Simulation summary

DFT-r2SCAN predicts that Cs2Ag2Si3C (Pmm2) (remark: doubtful) has a mean electronic relative permittivity of 4.565 and a long-wavelength refractive index (mean over directions) of 2.137.